First-principles data

ScHf2Ga2 (space group P4/mbm) by r2SCAN → magnetic moment per atom 0.2 Bohr magnetons per atom
D019 Mn3Ge by HISS → magnetic moment per atom 3.3 Bohr magnetons per atom [experiment: Mn3Ge (D0_22, I4/mmm): saturation moment per atom 0.23 μB (298 K, composition Mn3.4Ge)]
K5Ti6Te12 (space group C2/m) by r2SCAN+rVV10 (remark: the magnetic order is undecided) → magnetic moment per atom 0.2 Bohr magnetons per atom
Ba4HgI5 (space group Immm) by r2SCAN+rVV10 → magnetic moment per atom 0.0 Bohr magnetons per atom
Yb2AmTaO6 (space group P21/c) by r2SCAN → magnetic moment per atom 0.6 Bohr magnetons per atom
Mg2MoCo5B2 (space group P4/mbm) by r2SCAN → magnetic moment per atom 0.0 Bohr magnetons per atom
VNi6Zn3 (space group P21/m) by r2SCAN → magnetic moment per atom 0.0 Bohr magnetons per atom
alpha-TeVO4 by r2SCAN → magnetic moment per atom 0.2 Bohr magnetons per atom
NiWO4 (space group P2/c), +3% strain applied along the [010] axis by WC → magnetic moment per atom 0.3 Bohr magnetons per atom
6H-perovskite Ba3LaRu2O9 by r2SCAN → magnetic moment per atom 0.0 Bohr magnetons per atom
BaTe2O6 (space group Cmcm) by r2SCAN → magnetic moment per atom 0.0 Bohr magnetons per atom
BaMnOsO6 (space group P312) by r2SCAN → magnetic moment per atom 0.6 Bohr magnetons per atom
LaNbAsO (space group P4/nmm) by r2SCAN → magnetic moment per atom 0.0 Bohr magnetons per atom
Mn3Po2Te (space group Pmmn) by r2SCAN+rVV10 → magnetic moment per atom 0.0 Bohr magnetons per atom
Ti6NiSn2 (space group P-62m) by r2SCAN → magnetic moment per atom 0.0 Bohr magnetons per atom
Y2NiSiO6 (space group Pnma) by r2SCAN+U → magnetic moment per atom 0.0 Bohr magnetons per atom
Sc2NH2 (space group P-3m1) by r2SCAN → magnetic moment per atom 0.0 Bohr magnetons per atom
delafossite CuAlO2 (space group R-3m) by HSE06 → magnetic moment per atom 0.0 Bohr magnetons per atom
SrRh2O6 (space group P-31m) by WC → magnetic moment per atom 0.1 Bohr magnetons per atom
trirutile Cr2TeO6 by r2SCAN+U → magnetic moment per atom 0.0 Bohr magnetons per atom
η-Ti4Ni2O by r2SCANh → magnetic moment per atom 0.4 Bohr magnetons per atom
Sr5Mn5O13 (space group P4/m) by r2SCAN+U → magnetic moment per atom 0.0 Bohr magnetons per atom
SrMnSbF (space group P4/nmm) by r2SCAN+rVV10 → magnetic moment per atom 0.0 Bohr magnetons per atom
Fe4O5 (space group Cmcm) by r2SCAN+U → magnetic moment per atom 0.0 Bohr magnetons per atom